Computed values

| crystal | space group | functional | result |
|---|---|---|---|
| PbMgCs$_2$Se$_2$S$_2$ | C2 | DFT-r2SCAN | unit-cell volume 520.6 Å³; number of atoms in the cell 16; volume per atom 32.54 Å³ |
| Cd$_6$S$_4$TeSe | C222 | MACE-MPA-0 (machine-learned potential) | volume of the unit cell 683.2 Å³; number of formula units Z 2; volume per atom 28.47 Å³ |